Calculated properties

| Crystal | Space group | Functional | Mean energy of the filled antimony 5s states measured from the valence band edge [eV] | 5p-projected electron count per Sb site in the occupied bands | 3p-projected electron count per S site in the occupied bands | Mean energy of the filled sulfur 3p states measured from the valence band edge [eV] |
|---|---|---|---|---|---|---|
| orthorhombic CuBi2SbS5 | Cmc2_1 | DFT-r2SCAN | -8.52 | 2.4 | 4.7 | -3.19 |